Computed values

- RbBiZn2Br8 (space group R-3): r2SCAN shifted to the HSE06 gap with spin–orbit coupling n(E ⊥ c) at 589 nm 2.20, real part of the refractive index for E ∥ c at 589 nm 2.22
- amorphous Ge39Sb23S38: r2SCAN+rVV10 (remark: a learned potential made the glass; this method failed its lab check; its conductivities tend to be low) harmonic (Allen-Feldman) thermal conductivity at 600 K 0.204 W/m-K
- RhSn$_2$ (space group Fm$\bar{3}$m), (001) in-plane biaxial strain of +2%: DFT (PBEsol) wavenumber of the lowest-lying optical phonon at the Brillouin zone centre (negative if imaginary) 130.0 cm^-1
- zirconium dioxide, Pt diffusing interstitially, monoclinic, +2 charge state: RPA+ on HSE06's orbitals (remark: this method missed its lab check) E$_m$ along [1 0 1] 3.89 eV
- FrHg$_3$F$_9$ (space group P6/mmm): DFT (r2SCAN) atomic volume 19.4 Å3/atom
- Pnma SnS(100) on C2/m As2Te3(001): r2SCAN+rVV10 with HSE06 band edges CBM of SnS relative to As$_2$Te$_3$ 0.56 eV
- Al$_4$O$_5$ (space group P2$_1$): DFT (r2SCAN) net magnetic moment μ 0.00 μ_B/atom
- Li$_3$Lu$_2$ScPt$_3$Sn$_3$ (space group Imm2): PBE0-1/3+SOC theoretical energy band gap 1.93 eV